First-principles data

Q: What does r2SCAN+D3(BJ) give for C12H12S4 (P21/c) (at 6 GPa)?
A: The reciprocal of the direction-averaged inverse hole effective mass is 0.571 m_0.

Q: What does r2SCAN+rVV10+SOC give for the (10-11) facet of intermetallic HfV6Sn6 (P6/mmm) (4.1 Å slab)?
A: The theoretical electronic band gap is 0.00 eV.

Task: estimate the r²SCAN result for intermetallic Cu2Ag7 (I4/mmm).
Answer: worst-axis ρ0λ 9.37 ×10⁻¹⁶ Ω m²

Q: What does r2SCAN+U shifted to the HSE06 gap give for CaFe3HO9Si2 (P21/c)?
A: The theoretical absorption onset relative to the band gap is 0.00 eV, the photon energy at which the direct absorption coefficient reaches 10 μm⁻¹ is 1.67 eV and the ideal solar cell efficiency for a 0.5 μm thick absorber with direct absorption only is 22.3 %.